First-principles data

According to r2SCAN meta-GGA, ZnIrCoGe (space group F-43m, cubic) has a Co 3d orbital occupancy per atom of 8.0, an occupied Co 3d band centre relative to EF of -1.93 eV, an Ir 5d orbital occupancy per atom of 8.3, an occupied Ir 5d band centre relative to EF of -3.30 eV, a Zn 3d orbital occupancy per atom of 10 and an occupied Zn 3d band centre relative to EF of -7.70 eV.